Calculated properties

With r2SCAN, we obtain for MoNi₃ (Pmmn, no. 59) a vibrational contribution to the free energy at 50 K of 38 meV/atom, a vibrational contribution to the free energy at 100 K of 36 meV/atom, a vibrational contribution to the free energy at 200 K of 22 meV/atom, a vibrational contribution to the free energy at 298 K of -1 meV/atom, a vibrational contribution to the free energy at 600 K of -116 meV/atom and a vibrational contribution to the free energy at 1000 K of -327 meV/atom.